First-principles data

Calculations on NdNi2Sb2 in P4/nmm with r2SCAN yield a resistivity times mean free path along worst axis of 27.0 ×10⁻¹⁶ Ω m².
With r2SCAN, we obtain for Au₃Ca₆Cu in P2₁/m a resistivity times mean free path along worst axis of 31.7 ×10⁻¹⁶ Ω m².
With r2SCAN, we obtain for Al₂Au₃La in Cmcm a resistivity times mean free path along worst axis of 27.2 ×10⁻¹⁶ Ω m².
Calculations on AuNTi₂ in Cmcm with r2SCAN yield a resistivity times mean free path along worst axis of 31.4 ×10⁻¹⁶ Ω m².
With r2SCAN, we obtain for Ga₄La₂PtRh₃ in P4̄m2 a resistivity times mean free path along worst axis of 28.5 ×10⁻¹⁶ Ω m².
Calculations on BaPt₄Sn₂ in I4/mcm with r2SCAN yield a resistivity times mean free path along worst axis of 23.7 ×10⁻¹⁶ Ω m².
Calculations on Ca₈PtRh₂ in Cm with r2SCAN yield a resistivity times mean free path along worst axis of 31.9 ×10⁻¹⁶ Ω m².
Calculations on Al₂Sn₇Sr₅ in C2/m with r2SCAN yield a resistivity times mean free path along worst axis of 86.4 ×10⁻¹⁶ Ω m².